* Pr2Co2Al [C2/c]: DFT-r2SCAN largest spin moment within a sphere without 4f moments 1.25 μB, best other order less best altermagnet -9.1 meV per magnetic atom